DFT results

Compound; Space group; Functional; Average hole effective mass (r2SCAN) [m_0]; Electron DOS mass [m_0]; Electron effective mass in the lightest direction [m_0]; Largest principal value of the conduction-band effective mass tensor [m_0]; Energy of the next band above the CBM at the same k-point, relative to the CBM [eV]; Valence-band DOS effective mass [m_0]
Tl₂SrO₂; P-3m1; a calculation of effective masses (r2SCAN on HSE06's structure, without spin-orbit coupling); 1.46; 0.30; 0.22; 0.36; 3.27; 5.75
alpha-tellurium dioxide; -; a calculation of effective masses (r2SCAN on HSE06's structure, without spin-orbit coupling); 2.82; 2.64; 0.99; 1.27; 1.14; 7.10
HgTaO₃; P-31m; a calculation of effective masses (r2SCAN on HSE06's structure, without spin-orbit coupling); 0.72; 2.58; 0.43; 2.53; 1.53; 1.34
LiGe2N3; Cmc21; a calculation of effective masses (r2SCAN on HSE06's structure, without spin-orbit coupling); 2.28; 0.32; 0.27; 0.36; 1.96; 4.23